Simulation summary

Task: estimate the r2SCAN result for YRh2PdGa4 [R-3m].
Answer: imaginary part of the interband dielectric function at 3 eV 11 and imaginary part of the interband dielectric function at 5 eV 6.8

Task: estimate the r2SCAN result for tetragonal AlZnPt2Co2Ti2 [P-4m2, #115].
Answer: K0 187 GPa

Task: estimate the r2SCAN result for orthorhombic Y-Ni-Rh compound Y2NiRh [Amm2, #38].
Answer: mean Bader atomic volume of yttrium 16.3 Å^3, mean Bader atomic volume of nickel 22.7 Å^3 and mean Bader atomic volume of rhodium 27.4 Å^3

Task: estimate the r2SCAN result for tetragonal calcium copper zinc germanide (Ca2CuZn3Ge4) [P-4m2, #115].
Answer: intraband plasma frequency 4.72 eV, square root of the mean-square Fermi velocity 8.22 ×10⁵ m/s, ρ0 × λ 19.7 ×10⁻¹⁶ Ω m², plasma frequency along the direction where it is lowest 2.53 eV, max. plasma freq. 5.50 eV and resistivity × MFP along the best axis 14.9 ×10⁻¹⁶ Ω m²

Task: estimate the r²SCAN+rVV10 with HSE06 band edges result for an O atom occupying a Sb lattice site (O_Sb) in tetragonal gallium aluminum antimonide (Ga2AlSb3) [I-4m2, #119] (site 4f at 0 0.5 0.58, in the growth that favours it most).
Answer: defect formation energy E^f for a mid-gap Fermi level 3.34 eV

Task: estimate the r2SCAN result for rhombohedral lithium niobium fluoride (LiNbF6) [R-3, #148].
Answer: rms vibrational amplitude of lithium along a single axis at T = 298 K 0.142 Å, rms vibrational amplitude of niobium along a single axis at T = 298 K 0.106 Å and rms vibrational amplitude of fluorine along a single axis at T = 298 K 0.148 Å

Q: What does r2SCAN give for Na3Rh3GeO8 [R-3m]?
A: The mh (∥ ab) is 2.7 m_0 and the c-axis hole effective mass is 6.2 m_0.

Q: What does r²SCAN+rVV10 give for orthorhombic copper gallium telluride (Cu3GaTe4) [Pmn21, #31]?
A: The formation energy from the elements is -0.18 eV per atom.

Q: What does r2SCAN give for orthorhombic niobium antimonide (Nb5Sb) [Cmmm, #65]?
A: The real part ε1 of the complex permittivity for 633 nm light is -4.8 and the Im(ε) at 633 nm is 28.

Task: estimate the r²SCAN+U, scaled to measurement result for Sr3(SO4)F4 [Pmma].
Answer: Mn²⁺ emission energy (r2SCAN+U) 1.98 eV

Q: What does r²SCAN+U+rVV10 give for orthorhombic chromium oxide (Cr2O5) [Cmcm, #63]?
A: The energy above the hull (EAH) is 142 meV atom⁻¹ and the theoretical density is 3.16 g/cm^3.

Q: What does r2SCAN give for rhombohedral calcium molybdenum sulfide (CaMo6S8) [R-3, #148]?
A: The reflectance (λ = 450 nm) is 38 %, the reflectance (λ = 550 nm) is 47 %, the reflectance (λ = 633 nm) is 42 % and the reflectance (λ = 650 nm) is 41 %.

Task: estimate the HSE06 result for tetragonal ordered MgSe0.2S0.8 [I4/mmm, #139].
Answer: calculated minimum vertical gap between the valence and conduction bands 3.66 eV and calculated band gap with SOC 3.44 eV

Q: What does HSE06 give for rhombohedral InHgPSe [R3m, #160]?
A: The calculated minimum direct band gap is 0.619 eV.

Task: estimate the r2SCAN result for tetragonal Ba-Pd-Cu-Al compound BaPdCuAl5 [P4mm, #99].
Answer: elastic shear modulus 41 GPa and modulus of elasticity 104 GPa

Task: estimate the r²SCAN+rVV10 result for amorphous Na13.3O60Si26.7 (remark: a learned potential made the glass).
Answer: harmonic specific heat at 100 K 0.332 J g⁻¹ K⁻¹, harmonic specific heat at 150 K 0.491 J g⁻¹ K⁻¹, harmonic specific heat at 200 K 0.616 J g⁻¹ K⁻¹, harmonic specific heat at 250 K 0.717 J g⁻¹ K⁻¹, harmonic specific heat at 300 K 0.799 J g⁻¹ K⁻¹ and harmonic specific heat at 400 K 0.923 J g⁻¹ K⁻¹

Task: estimate the r²SCAN+rVV10 result for the As(01-12)/1L-WSi2N4 contact.
Answer: work of adhesion W_adh for rigid separation 0.320 J/m², monolayer–substrate separation 3.384 Å, contact work function 4.446 eV and sheet-induced vacuum level shift -0.191 eV

Task: estimate the PBEsol result for orthorhombic Ni-Cu-Al compound Ni6Cu5Al [Immm, #71].
Answer: DOS near EF (about ±0.4 eV) 1.095 states/eV per atom

Task: estimate the r²SCAN+U and HSE06 result for monoclinic strontium chromium vanadium oxide (SrCrVO5) [C2/c, #15].
Answer: high-frequency dielectric constant 4.23, ε_ion 7.14, refraction index 2.06, optical anisotropy Δn 0.137, reflectivity below the band gap 0.119 and electronic polarisability 12.7 Å³ per formula unit

Task: estimate the r2SCAN result for the (010) facet of orthorhombic Ti-W-Tc compound TiWTc [Cmcm, #63].
Answer: E_vac − EF 4.63 eV

Task: estimate the PBEsol result for orthorhombic ordered Mg0.75Cd0.25O [Cmmm, #65].
Answer: static dielectric constant 14.1

Task: estimate the r²SCAN+rVV10 result for the (110) facet of orthorhombic CdSrFr4Po4 [I222, #23].
Answer: surface energy γ 0.22 J/m²

Task: estimate the r2SCAN result for orthorhombic hafnium oxide (Hf4O) [Cmce, #64].
Answer: volume 18.2 Å3/atom

Task: estimate the r²SCAN+rVV10 result for Fm-3m HfN(100) on I-4 ZnAl2Se4(001).
Answer: minimum atom–atom distance between film and substrate 2.00 Å and interface dipole -2.35 eV